{"compound": "TaTiRu₁₀", "space_group": "No. 44", "method": "HSE12s", "cell volume V [Å³]": 327.8, "number of formula units Z": 2}